Calculations on Ba24Pt3Ti20O69(CO3) [P3m1, no. 156] with r2SCAN yield a mean atomic volume of 14 Å3/atom.
With r2SCAN, we obtain for Cd2GeSiP4 [I-4, no. 82] a mean atomic volume of 22 Å3/atom.
Calculations on Ni14CuGe [Amm2, no. 38] with r2SCAN yield a mean atomic volume of 11 Å3/atom.
Calculations on Cu2ZrTeS2 [C2/m, no. 12] with r2SCAN yield a mean atomic volume of 23 Å3/atom.